Formula & Symmetry & Method & Spin polarization of the current (negative for minority spin) [%] & Minimum plasma energy ħω_p over all directions [eV] & Largest principal value of the plasma frequency tensor [eV] & Resistivity–mean free path product [10⁻¹⁶ Ω m²] & Resistivity × electron MFP, best axis [10⁻¹⁶ Ω m²] & Resistivity × electron MFP, worst axis [10⁻¹⁶ Ω m²] \\
\hline
ordered Hf$_{0.5}$Zr$_{0.5}$N & R$\bar{3}$m & DFT (r2SCAN) & 0.00 & 7.07 & 8.13 & 8.0 & 7.5 & 9.1 \\